DFT results

| Compound | Symmetry | Method | Result |
|---|---|---|---|
| Ti<sub>6</sub>CN<sub>5</sub> | C2/m | DFT-PBE | unit-cell volume (24 atoms) 232.2 Å³ |
| D03 Fe<sub>3</sub>Ga | Fm-3m | SevenNet-0 (machine-learned potential) | unit cell volume (Z = 4) 191.9 Å³ |
| TaNbRu<sub>3</sub> | Cmcm | MACE-MPA-0 (machine-learned potential) | unit cell volume 317.6 Å³; number of formula units Z 4 |
| Ti<sub>6</sub>Rh<sub>5</sub>Cu | Immm | DFT-r2SCAN | volume of the conventional unit cell (24 atoms) 351.4 Å³; volume per atom 14.64 Å³ |